Simulation summary

Calculations on monoclinic Mg$_2$CoNi$_2$Si (No. 12) with DFT-r2SCAN yield a magnetic moment of 1.38 μB/formula unit. With r2SCAN+rVV10, we obtain for β-Ag$_2$Te a magnetic moment of 0.00 μB/formula unit. Calculations on Y5FeAg4 (P4/mmm) with DFT-HSE06 (remark: another spin order may be lower) yield a magnetic moment of 3.04 μB/formula unit. Calculations on tetragonal LaPd$_2$PtB (No. 99) with DFT-r2SCAN yield a magnetic moment of 0.00 μB/formula unit.